r2SCAN meta-GGA gives Rh4Al (I4/m, No. 87) a g(EF) of 1.08 per eV per atom.
SevenNet-l3i5 (machine-learned potential) predicts that Ti2MoPt (Fm-3m) has a min. optical phonon freq. at Γ (imag. as negative) of 109.5 cm⁻¹.
HSE06 hybrid DFT gives Zn3Al2Si3N8 (Pm) a density of states within about 0.4 eV of the Fermi energy of 0.074 states/eV per atom.
PET-OMAD-S (machine-learned potential) gives Nb3Ru (Cmcm, No. 63) an E_f of -0.18 eV per atom.
r2SCAN+U predicts that ZnCoSi2O6 (C2/c, No. 15) has a maximum magnetic moment on an individual atom of 2.62 Bohr magnetons, a magnetic polarization J of 0.00 T and a ferromagnetic stabilization energy relative to the lowest competing magnetic order of -1 meV per magnetic atom.
r2SCAN with spin–orbit coupling gives C18H14N4OS (P21) a VB spin splitting of 0.00 meV and a conduction band spin-splitting energy of 0.00 meV.
LAK gives Al4BP5 (R3m, No. 160) a harmonic mean of the directional hole effective masses of 0.384 m_e.
r2SCAN meta-GGA gives Yb2RhIrO6 (C2/m, No. 12) a principal component of the electric field gradient at the rhodium site of -9.87 ×10²¹ V/m² and an asymmetry parameter η of the Rh EFG tensor of 0.45.